Q: What does hybrid DFT (HSE06) give for F on S's site in Cd4SeS3 (space group R3m) (site 3a at 0 0 0.56)?
A: The trap level E_t − E_v (+1/0) is 1.69 eV and the trap depth E_c − E_t (+1/0) is 0.02 eV.

Task: estimate the r²SCAN with HSE06 band edges result for In incorporated on the Cd sublattice in CdCu2GeTeS3 (space group Cm).
Answer: trap level E_t − E_v (+1/0) 1.19 eV and trap depth E_c − E_t (+1/0) 0.01 eV

Q: What does hybrid DFT (HSE06) give for La incorporated on the Sr sublattice in AgSrAsO4 (space group Cmcm)?
A: The trap level E_t − E_v (+1/0) is 3.07 eV and the trap depth E_c − E_t (+1/0) is 0.06 eV.

Task: estimate the hybrid DFT (HSE06) result for N on Te's site in AgCd2AlTe4 (space group I-42m).
Answer: trap level E_t − E_v (0/−1) 0.06 eV and trap depth E_c − E_t (0/−1) 1.77 eV

Q: What does r²SCAN with HSE06 band edges give for O on F's site in YAlF6 (space group Fm-3m)?
A: The trap level E_t − E_v (+1/0) is 1.86 eV, the trap depth E_c − E_t (+1/0) is 7.70 eV, the trap level E_t − E_v (0/−1) is 4.77 eV and the trap depth E_c − E_t (0/−1) is 4.79 eV.

Task: estimate the r²SCAN+rVV10 with HSE06 band edges result for interstitial H in K2Te (space group Fm-3m).
Answer: trap level E_t − E_v (+1/−1) 1.65 eV and trap depth E_c − E_t (+1/−1) 1.34 eV

Task: estimate the hybrid DFT (HSE06) result for a Hg antisite on the S site in ordered Mg0.8Hg0.2S (space group R3m) (position 3a, x/a = 0, y/b = 0, z/c = 0.95).
Answer: trap level E_t − E_v (+2/0) 1.27 eV and trap depth E_c − E_t (+2/0) 1.02 eV

Q: What does hybrid DFT (HSE06) give for Li incorporated on the Ca sublattice in α-calcium dihydride?
A: The trap level E_t − E_v (+1/−1) is 1.69 eV and the trap depth E_c − E_t (+1/−1) is 2.36 eV.